Computed values

Cs2SbBrCl5 (I41/amd) by HSEsol -> net magnetic moment 0.00 μB per formula unit
LiPdCuSi (F4̄3m) by DFT (r2SCAN) -> net magnetic moment 0.00 μB per formula unit
CaPtO₃ (Cmcm) by vdW-DF3-opt2 -> net magnetic moment 0.00 μB per formula unit
B33 nickel titanium (Cmcm) by DFT (r2SCAN) -> net magnetic moment 0.00 μB per formula unit
Hg₂CrO₄ (I4/mmm) by WC (remark: another spin order may be lower) -> net magnetic moment 1.01 μB per formula unit
TaW₂Mn₄B₄ (I4/mmm) by DFT (r2SCAN) -> net magnetic moment 7.73 μB per formula unit
C₃H₉F₆N₃O₂V₂ (P222₁) by r2SCAN+U+rVV10 -> net magnetic moment 0.00 μB per formula unit
Fe7Pt (I4/mmm) by DFT (PBEsol) (remark: another spin order may be lower) -> net magnetic moment 18.34 μB per formula unit
Co₂VO₅ (Cc) by DFT (r2SCAN) -> net magnetic moment 0.00 μB per formula unit
KNb₂Fe₄P₄ (I4/mmm) by DFT (r2SCAN) -> net magnetic moment 0.00 μB per formula unit
Zn3F7 (I-4m2) by r2SCAN+rVV10 -> net magnetic moment 0.83 μB per formula unit
InGaAl₅Sb₆As (P1) by DFT (r2SCAN) -> net magnetic moment 0.00 μB per formula unit
HoCoSi (P4/nmm) by revTPSS (remark: 4f moments left out) -> net magnetic moment 0.00 μB per formula unit
orthorhombic tin(II) sulfide (Pnma) by DFT (r2SCAN) -> net magnetic moment 0.00 μB per formula unit
RhCoAl (Fmmm) by DFT (r2SCAN) (remark: another spin order may be lower) -> net magnetic moment 2.10 μB per formula unit
Sr₃La₈Al₁₆Th₅O₄₈ (I4̄2m) by DFT (r2SCAN) -> net magnetic moment 0.00 μB per formula unit
La₃Cu₄Si₄ (Immm) by DFT (r2SCAN) -> net magnetic moment 0.00 μB per formula unit
LaAg₂Bi₂ (Cmcm) by DFT (r2SCAN) -> net magnetic moment 0.00 μB per formula unit
Mn₃Ga (Fm3̄m) by LAK (remark: not the ground state) -> net magnetic moment 11.06 μB per formula unit
Fe₃CoPdNi₃ (Pmm2) by DFT (r2SCAN) (remark: another spin order may be lower) -> net magnetic moment 13.10 μB per formula unit
Sr₂HfS₄ (P2₁/c) by r2SCAN+rVV10 -> net magnetic moment 0.00 μB per formula unit
MnPd (P4/mmm) by mBEEF -> net magnetic moment 0.00 μB per formula unit
AgSeCl₄ (C2/c) by r2SCAN+rVV10 -> net magnetic moment 0.00 μB per formula unit
BaNb₂F₁₁ (Ibam) by DFT (r2SCAN) -> net magnetic moment 1.00 μB per formula unit
NaMnGe₂O₆ (C2/c) by DFT (r2SCAN) -> net magnetic moment 4.0 μB per formula unit
WVN2 (P4/mmm) by HSEsol (remark: doubtful; another spin order may be lower) -> net magnetic moment 0.77 μB per formula unit
CdCl2·H2O (C2/m) by r2SCAN+rVV10 -> net magnetic moment 0.00 μB per formula unit
RaSnS₃ (Pnma) by HSE06+D3 -> net magnetic moment 0.00 μB per formula unit
Cr(NH₃)₄(OH)Cl₂·2H₂O (P1̄) by r2SCAN+U+rVV10 -> net magnetic moment 3.00 μB per formula unit
NaMg(CN2)(N3) (P21/m) by DFT (r2SCAN) -> net magnetic moment 0.00 μB per formula unit
CaAg2 (Imma) by DFT (r2SCAN) -> net magnetic moment 0.00 μB per formula unit
LaSc₂S₄ (Cmcm) by DFT (r2SCAN) -> net magnetic moment 0.00 μB per formula unit